Computed values

At the r²SCAN level, the (11-20) rhombohedral intermetallic Fe4Co3 surface [R-3m] shows a work function Φ of 4.9 eV. At the r²SCAN level, the (110) cubic yttrium ruthenate surface [Fd-3m] shows a work function Φ of 4.3 eV. According to r²SCAN, the (001) surface of Ru4Pt3 [I4/mmm] has a work function Φ of 5.3 eV. According to r²SCAN, the (100) tetragonal intermetallic MgZr2Ti surface [P4/mmm] (top layer 2 Zr, then MgTi) has a work function Φ of 3.3 eV. According to AM05, the (001) monoclinic intermetallic Pt2Pd2Ni5 surface [C2/m] (11.0-Å-thick slab) has a work function Φ of 5.0 eV. At the r²SCAN level, the (103) tetragonal intermetallic Ta2Ru surface [I4/mmm] (top layer Ta2Ru, then Ta2Ru) shows a work function Φ of 4.6 eV. According to HSE06, the (10-10) surface of BaMgAu2Zn2 [P-3m1] (11.7 Å film) has a work function Φ of 3.9 eV. At the r²SCAN level, the (001) orthorhombic vanadium chromium gallium nitride VCrGaN surface [Pnma] shows a work function Φ of 4.1 eV. According to r²SCAN, a thin film exposing the (101) face of intermetallic VCu2 (around 10 Å thick, {331} surface in the parent cubic setting) has a work function Φ of 4.5 eV. At the GGA-PBEsol level, the (211) surface of Mo3Ir [Pm-3n] shows a work function Φ of 4.6 eV. At the r²SCAN level, the (011) orthorhombic intermetallic Y3Pd3InAl2 surface [Amm2] (top layer half a plane of In, then YAl) shows a work function Φ of 3.7 eV. At the HSE06 level, a (001) slab of orthorhombic potassium trifluoroargentate(II) [Pnma] (12.0-Å-thick slab) (remark: doubtful: the cells may differ in a second way, such as a distortion that only some of them made, so their differences needn't come from the stated change) shows a work function Φ of 6.5 eV. At the r²SCAN level, the (110) tetragonal intermetallic Fe4Pt surface [I4/mmm] shows a work function Φ of 4.8 eV. At the r²SCAN level, the (10-10) trigonal intermetallic PdNiSn2 surface [P-3m1] (3.5-Å-thick slab) (remark: doubtful) shows a work function Φ of 4.5 eV. According to r²SCAN, the (11-20) surface of TaNb2WC4 [R3m] (6.3 Å film) has a work function Φ of 4.1 eV. At the r²SCAN level, the (131) orthorhombic intermetallic Ti2ZnGa3 surface [Cmmm] shows a work function Φ of 4.4 eV. According to r²SCAN, the (111) tetragonal intermetallic GdPd2Ag surface [P4/mmm] has a work function Φ of 4.0 eV. At the r²SCAN level, the (11-20) hexagonal intermetallic Zr2RuAl3 surface [P6_3/mmc] shows a work function Φ of 4.0 eV. At the r²SCAN level, the (10-10) hexagonal erbium nickel boride ErNi4B surface [P6/mmm] (top layer NiB, then 4 Ni) shows a work function Φ of 5.2 eV. According to r²SCAN, the (001) tetragonal intermetallic La2NiGa10 surface [I4/mmm] (top layer La, then Ga) has a work function Φ of 2.5 eV. According to HISS, the (010) monoclinic intermetallic Pd6ZnIn5 surface [C2/m] (13.7-Å-thick slab) (remark: doubtful) has a work function Φ of 4.6 eV. According to r²SCAN, the (001) surface of In3Sn [P4/mmm] (ending in InSn over 2 In) has a work function Φ of 4.1 eV. At the r²SCAN level, the (100) tetragonal protactinium diphosphide surface [P4/nmm] (top layer PaP2, then PaP2) shows a work function Φ of 4.4 eV. According to r²SCAN, the (001) surface of Tm2Mo3Si4 [P21/c] (ending in half a plane of Mo over Tm) has a work function Φ of 3.6 eV.